[hybrid DFT (HSE06)] C4H4Ag2O4S (space group P21/c): calculated least direct gap = 4.07 eV, calculated band gap with spin-orbit coupling = 3.83 eV
[hybrid DFT (HSE06)] O3PaTl (space group Pm-3m): calculated least direct gap = 4.19 eV, calculated band gap with spin-orbit coupling = 3.88 eV, density = 9.65 g/cm³, energy above competing phases = -34 meV/atom
[hybrid DFT (HSE06)] Br6InPmSn (space group P-31c) (remark: 4f levels left out): calculated least direct gap = 3.42 eV, calculated band gap with spin-orbit coupling = 3.23 eV, calculated least direct gap with spin-orbit coupling = 3.28 eV
[hybrid DFT (HSE06)] Rb2Cd3(SO4)3(OH)2·2H2O (space group Cmc21): calculated least direct gap = 5.28 eV, calculated band gap with spin-orbit coupling = 5.22 eV
[hybrid DFT (HSE06)] CO2 (space group P21): calculated least direct gap = 7.31 eV
[hybrid DFT (HSE06)] BrCl3H2Np2 (space group Pm): calculated least direct gap = 3.37 eV
[hybrid DFT (HSE06)] Li2PbGeSe2S2 (space group C2): calculated least direct gap = 2.72 eV, calculated band gap with spin-orbit coupling = 1.83 eV, calculated least direct gap with spin-orbit coupling = 2.02 eV
[hybrid DFT (HSE06)] HfLi2S3 (space group C2/m): calculated least direct gap = 2.65 eV, calculated band gap with spin-orbit coupling = 2.54 eV, calculated least direct gap with spin-orbit coupling = 2.65 eV
[DFT (r2SCAN)] wurtzite lithium chloride: calculated least direct gap = 6.68 eV; vs measured: LiCl (NaCl structure, Fm-3m): band gap 9.5 eV (approximate value)
[hybrid DFT (HSE06)] Ir(SH)Se (space group P3m1): calculated least direct gap = 2.62 eV, calculated band gap with spin-orbit coupling = 2.15 eV, calculated least direct gap with spin-orbit coupling = 2.49 eV
[hybrid DFT (HSE06)] N7Pa3Pu (space group Cmcm): calculated least direct gap = 1.70 eV
[hybrid DFT (HSE06)] ScInSnBr6 (space group P312): calculated least direct gap = 3.15 eV, calculated band gap with spin-orbit coupling = 2.95 eV, calculated least direct gap with spin-orbit coupling = 3.08 eV